DFT results

We ran dielectric-dependent PBE0 on amorphous Al₀.₅La₀.₅O₀.₉₁N₀.₃₉ on a 4H-SiC substrate (remark: a learned potential made the glass) and found that its calculated forbidden gap width of the dielectric is 4.23 eV.

When amorphous Sc₀.₇Y₀.₃O₁.₅ on a 4H-SiC substrate is calculated with dielectric-dependent PBE0 (remark: a learned potential made the glass), the calculated forbidden gap width of the dielectric is 5.82 eV.

When amorphous Pr0.6Ga0.4O1.5 on Si is calculated with dielectric-dependent PBE0 (remark: a learned potential made the glass; this method failed its lab check; 4f levels left out), the calculated forbidden gap width of the dielectric is 5.082 eV.

When amorphous Sn₀.₄Hf₀.₆O₂ on a GaN substrate is calculated with dielectric-dependent PBE0 (remark: a learned potential made the glass), the calculated forbidden gap width of the dielectric is 4.602 eV.

We ran dielectric-dependent PBE0 on amorphous Hf₂Lu₂O₇ on a 4H-SiC substrate (remark: a learned potential made the glass) and found that its calculated forbidden gap width of the dielectric is 6.029 eV.

We ran dielectric-dependent PBE0 on amorphous Sc₀.₆Si₀.₄O₁.₇ on a 4H-SiC substrate (remark: a learned potential made the glass) and found that its calculated forbidden gap width of the dielectric is 7.04 eV.

When amorphous Hf₀.₆Ga₀.₄O₁.₅₄N₀.₁₇ on a GaN substrate is calculated with dielectric-dependent PBE0 (remark: a learned potential made the glass), the calculated forbidden gap width of the dielectric is 5.040 eV.

We ran dielectric-dependent PBE0 on amorphous Ba₂Lu₂O₅ on a GaN substrate (remark: a learned potential made the glass) and found that its calculated forbidden gap width of the dielectric is 4.867 eV.

We ran dielectric-dependent PBE0 on amorphous Dy₀.₆Hf₀.₄O₁.₄₆N₀.₁₆ on a GaN substrate (remark: a learned potential made the glass; 4f levels left out) and found that its calculated forbidden gap width of the dielectric is 5.010 eV.